Computed values

crystal & symmetry & theory & unit-cell volume [Å³] & number of formula units Z \\
\hline
SiGe & P-3m1 & DFT (PBEsol) & 171.4 & 4 \\